Simulation summary

[HSE06+D3] distorted rutile MoO2 (remark: in its own antiferromagnetic order): magnetic moment = 0.00 μB per formula unit
[r²SCAN] cubic Laves phase Be2Ti: magnetic moment = 1.25 μB/formula unit
[r²SCAN] HfPt2 [Pnma]: total spin moment = 0.00 μB per formula unit
[r2SCAN+rVV10] Th2CBr3 [#12]: total magnetic moment = 0.00 μB/formula unit